With r2SCAN, we obtain for InGaS2 in I4/mcm a hull distance of 19 meV atom⁻¹, a cohesive energy (E_coh) of 3.51 eV per atom, a density of states at the Fermi level of 0.03 per eV per atom, a band-structure Sommerfeld coefficient γ_band of 0.24 mJ/(mol K²) and a density of 4.49 g/cc.
With r2SCAN+rVV10, we obtain for MgSnP in C2/m a hull distance of 96 meV atom⁻¹, a cohesive energy (E_coh) of 3.32 eV per atom, a density of states at the Fermi level of 0.002 per eV per atom, a band-structure Sommerfeld coefficient γ_band of 0.015 mJ/(mol K²), a density of 3.69 g/cc and a formation enthalpy with spin-orbit coupling of -0.376 eV per atom.
With r2SCAN, we obtain for CuMnCr4S8 in F-43m a hull distance of 5 meV atom⁻¹, a cohesive energy (E_coh) of 4.19 eV per atom, a density of states at the Fermi level of 0.34 per eV per atom, a band-structure Sommerfeld coefficient γ_band of 11.2 mJ/(mol K²) and a density of 3.90 g/cc.
Calculations on Ni5GeSe2 in I4/mmm with r2SCAN+rVV10 yield a hull distance of 0.0 meV atom⁻¹, a cohesive energy (E_coh) of 4.58 eV per atom, a density of states at the Fermi level of 0.43 per eV per atom, a band-structure Sommerfeld coefficient γ_band of 8.16 mJ/(mol K²) and a density of 7.60 g/cc.